First-principles data

| crystal | space group | functional | result |
|---|---|---|---|
| monoclinic MnNi$_2$ | Cm | DFT (r2SCAN) | volume of the conventional unit cell (12 atoms) 137.0 Å³; volume per atom 11.42 Å³ |
| rhombohedral lithium nitrate | R-3c, rhombohedral | r2SCAN+rVV10 | unit cell volume (hexagonal axes) 276.3 Å³; number of atoms in the cell 30 |
| tetragonal Ba$_2$Sr$_2$Zn | P4/mmm | DFT (r2SCAN) | unit cell volume 268.0 Å³; number of formula units Z 1; volume per atom 53.60 Å³ |
| trigonal ordered Cd$_{0.75}$Hg$_{0.25}$S$_{0.5}$Se$_{0.5}$ | P3m1 | PBEsol+U | unit cell volume 213.7 Å³; number of atoms in the cell 8; volume per atom 26.72 Å³ |
| Mg3MoO6 | R3 | hybrid DFT (HSE06) | cell volume (hexagonal axes, Z = 3) 313.2 Å³ |
| tetragonal Sr$_2$IrNiO$_6$ | I4/m | DFT (PBE) | unit cell volume 247.7 Å³; number of formula units Z 2 |
| tetragonal V$_3$Ag$_2$ | I4/mmm | DFT (PBEsol) | unit cell volume 144.9 Å³; number of formula units Z 2 |
| tetragonal MgAg$_2$Cu | I4/mmm | r2SCAN+D3(BJ) | volume of the conventional unit cell (8 atoms) 124.5 Å³ |
| orthorhombic CsAlBrF$_2$ | Imm2 | PET-MAD-S 1.6 (machine-learned potential) | unit cell volume (20 atoms) 564.8 Å³; volume per atom 28.24 Å³ |
| rutile-type zirconium dioxide | - | hybrid DFT (HSE06) | unit cell volume (6 atoms) 76.50 Å³ |
| HoPt3 | Pm-3m | OFR2 | unit cell volume 66.72 Å³; number of atoms in the cell 4 |
| pyrochlore gadolinium hafnate | - | DFT (r2SCAN) | unit cell volume 1170 Å³; number of atoms in the cell 88 |